{"formula": "monoclinic Rb3GaSe3", "sg": "C2/m", "xc": "r2SCAN+rVV10 shifted to the HSE06 gap", "direct absorption edge (α = 1 μm⁻¹) [eV]": 3.36, "calculated onset–gap separation (E_onset − E_gap) [eV]": 0.29, "direct absorption edge (α = 10 μm⁻¹) [eV]": 3.84, "direct optical absorption coefficient α at λ = 589 nm [per μm]": 0.00, "maximum theoretical PV efficiency for a 0.5-micrometer-thick absorber (direct absorption only) [%]": 1.8}
{"formula": "Y6Ag2S", "sg": "P21/c", "xc": "DFT-r2SCAN", "net spin moment [μB per atom]": 0.2}
{"formula": "monoclinic lithium peroxide", "sg": "C2/m", "case": "nitrogen on the oxygen site, reservoirs: phases into which the host would decompose", "xc": "r2SCAN with HSE06 band edges", "defect formation energy E^f for a mid-gap Fermi level [eV]": 3.63}
{"formula": "orthorhombic FePt6Zn5", "sg": "Immm", "xc": "DFT-r2SCAN", "ΔEf [eV per atom]": -0.6}